First-principles data

cubic HfCo4Sn [F-43m] / r²SCAN / cell volume 329.8 Å³ / number of atoms in the cell 24
rhombohedral BaGeF6 [R-3m] / PBE / volume of the unit cell (hexagonal axes, Z = 3) 663.6 Å³
monoclinic Cu3Ag3Sn2In2 [Pm] / r²SCAN / unit-cell volume 187.6 Å³ / number of atoms in the cell 10
CoF3 [C2/c] / r2SCAN+U / volume of the unit cell 675.8 Å³ / number of atoms in the cell 48 / volume per atom 14.08 Å³
monoclinic Ga2HTe2Cl [Cm] / rev-vdW-DF2 / conventional cell volume (Z = 2) 329.8 Å³
trigonal In3Sb2As [P3m1] / SevenNet-l3i5 (machine-learned potential) / cell volume V 205.7 Å³ / number of atoms in the cell 6
trigonal SiGe2C [P3m1] / rev-vdW-DF2 / volume of the conventional unit cell (8 atoms) 145.1 Å³
rhombohedral TiCrO3 [R32] / PBE / conventional cell volume (hexagonal axes, 30 atoms) 304.4 Å³ / volume per atom 10.15 Å³